When K3Ag2NiCl9 in P-3m1, #164 is calculated with r2SCAN+U+rVV10, the total spin moment is 0.00 μB per formula unit.